DFT results

| Formula | Symmetry | Theory | Result |
|---|---|---|---|
| cubic barium titanate | - | LDA | volume of the conventional unit cell (5 atoms) 61.46 Å³; volume per atom 12.29 Å³ |
| Rb2CdF6 | Fm-3m | vdW-DF-cx | unit cell volume (Z = 4) 653.4 Å³ |
| Dy4P3 | R-3m | r²SCAN | conventional cell volume (hexagonal axes) 522.5 Å³; number of formula units Z 3 |
| CsLi3TiS4 | P-43m | HSEsol | volume of the unit cell 245.8 Å³; number of formula units Z 1 |
| Ni2Au3CuSn6 | P-31c | r²SCAN | conventional cell volume 476.9 Å³; number of atoms in the cell 24 |
| AlB2 (aluminum diboride) | P6/mmm | r²SCAN | cell volume V (Z = 1) 25.35 Å³ |
| cubic perovskite ThTaN3 | - | r²SCAN | volume of the conventional unit cell 66.25 Å³; number of formula units Z 1; volume per atom 13.25 Å³ |
| delta-hafnium nitride | - | r²SCAN | unit-cell volume 92.69 Å³; number of atoms in the cell 8 |
| AuCuSn2 | P-3m1 | PBEsol | unit cell volume (Z = 3) 244.6 Å³ |
| ordered GaAl2O5 | Pnnm | r²SCAN | cell volume V 384.3 Å³; number of atoms in the cell 32 |
| Ag2In | P6_3/mmc | revPBE | unit cell volume (6 atoms) 124.1 Å³ |
| BaNiSnGe2 | I4mm | MACE-MPA-0 (machine-learned potential) | unit cell volume (10 atoms) 228.6 Å³ |
| Pd4Cd3Al | I4/mmm | r2SCAN+rVV10 | conventional cell volume (Z = 2) 256.6 Å³ |
| Sc2Ni8AlIn | Immm | HSE12s | cell volume V 327.2 Å³; number of formula units Z 2 |
| Au9Cu2Ag | Cmmm | r²SCAN | volume of the conventional unit cell (Z = 2) 397.5 Å³ |
| anatase HfO2 | I41/amd | SCAN | cell volume V 164.0 Å³; number of atoms in the cell 12 |
| Ca3EuV4O12 | Pm | r2SCAN+U | unit-cell volume 218.8 Å³; number of formula units Z 1 |
| HfCuIr2Co2Al2 | P-4m2 | r²SCAN | unit-cell volume 106.9 Å³; number of formula units Z 1 |
| HfZr2TiN4 | P-6m2 | r2SCAN+SOC | volume of the conventional unit cell 90.55 Å³; number of atoms in the cell 8 |
| InBPSb | P3m1 | LDA | unit cell volume (4 atoms) 84.10 Å³; volume per atom 21.02 Å³ |
| Ni2RhPd2 | R-3m | r²SCAN | unit cell volume (hexagonal axes, 15 atoms) 199.5 Å³ |
| Pt3Cu | P4/mmm | HISS | conventional cell volume (Z = 1) 57.05 Å³ |
| TaNb2N3 | P4/mmm | HSE06 | unit-cell volume (Z = 1) 75.31 Å³ |
| NbRh2Pd | P4/mmm | LAK | cell volume 62.55 Å³; number of atoms in the cell 4; volume per atom 15.64 Å³ |
| ordered Sr0.75Ca0.25 | P6_3/mmc | r²SCAN | volume of the unit cell (8 atoms) 426.1 Å³ |
| RbAuCl4 (rubidium tetrachloroaurate) | C2/c | revPBE+D3 | conventional cell volume 707.3 Å³; number of formula units Z 4; volume per atom 29.47 Å³ |
| Cd3Zn3S2Se4 | P3m1 | HSE06 | cell volume (12 atoms) 298.5 Å³; volume per atom 24.88 Å³ |
| LiCu4Zn4 | I4/mmm | HSE03 | cell volume V (Z = 2) 237.0 Å³ |
| Pd8Zn2Bi | C2/m | r²SCAN | unit-cell volume (22 atoms) 340.6 Å³; volume per atom 15.48 Å³ |
| Ag2Zn3Al | C2/m | r²SCAN | cell volume (24 atoms) 386.2 Å³ |
| Ca3(CN2)S2 | P6_3/mmc | r²SCAN | volume of the conventional unit cell (16 atoms) 303.4 Å³; volume per atom 18.96 Å³ |
| MgMnFeS3 | P4/nmm | r2SCAN+rVV10 | unit cell volume 225.2 Å³; number of atoms in the cell 12 |